DFT results

Task: estimate the HSE06 result for Ac2AlO6V in #139.
Answer: cell volume (Z = 2) 238.0 Å³

Q: What does PBEsol+D3 give for CO2 (carbon dioxide) in #136?
A: The cell volume is 78.74 Å³, the number of atoms in the cell is 6 and the volume per atom is 13.12 Å³.

Q: What does r2SCAN give for Br4GeS2Y4 in #164?
A: The cell volume (Z = 1) is 325.1 Å³ and the volume per atom is 29.55 Å³.

Task: estimate the PBEsol result for Al3CuLa3Pd2 in #189.
Answer: cell volume 189.3 Å³, number of atoms in the cell 9 and volume per atom 21.03 Å³

Q: What does r2SCAN+rVV10 give for C16H20CoO10 in #2?
A: The cell volume (47 atoms) is 396.2 Å³.

Q: What does r2SCAN give for As2Pd8S in #12?
A: The cell volume is 337.0 Å³ and the number of formula units Z is 2.

Q: What does PBEsol give for Ag2AlGaS2Te2 in C2?
A: The cell volume is 398.9 Å³ and the number of formula units Z is 2.

Task: estimate the r2SCAN+rVV10 result for K3VS4 (tripotassium tetrathiovanadate) in #62.
Answer: cell volume 861.4 Å³ and number of formula units Z 4

Q: What does PBEsol give for rhombohedral BaBiO3 in R-3?
A: The cell volume (hexagonal axes) is 491.2 Å³ and the number of formula units Z is 6.

Task: estimate the r2SCAN result for CdTe3 in #229.
Answer: cell volume 242.0 Å³, number of formula units Z 2 and volume per atom 30.25 Å³

Task: estimate the PET-OMat-S (machine-learned potential) result for C2CrTi in #166.
Answer: cell volume (hexagonal axes, Z = 3) 111.5 Å³

Q: What does r2SCAN give for In2Mg3S6 in #146?
A: The cell volume (hexagonal axes, 33 atoms) is 818.4 Å³.